Calculated properties

At the DFT-r2SCAN level, K2TlBiF6 (R3) shows a ⟨q_Bader⟩(K) of 0.90 e, a ⟨q_Bader⟩(Tl) of 0.87 e, a ⟨q_Bader⟩(Bi) of 2.19 e and a ⟨q_Bader⟩(F) of -0.81 e.

According to r2SCAN+rVV10, MgCdSe2 (I-42d) has a ⟨q_Bader⟩(Mg) of 1.65 e, a ⟨q_Bader⟩(Cd) of 0.82 e and a ⟨q_Bader⟩(Se) of -1.23 e.

At the r2SCAN+U level, AgW(PO4)2 (C2/m, no. 12) shows a ⟨q_Bader⟩(Ag) of 0.76 e, a ⟨q_Bader⟩(W) of 3.03 e, a ⟨q_Bader⟩(P) of 3.89 e and a ⟨q_Bader⟩(O) of -1.45 e.

According to DFT-r2SCAN, K2Mg2Nb4O13 (C2/m) has a ⟨q_Bader⟩(K) of 0.88 e, a ⟨q_Bader⟩(Mg) of 1.76 e, a ⟨q_Bader⟩(Nb) of 2.82 e and a ⟨q_Bader⟩(O) of -1.27 e.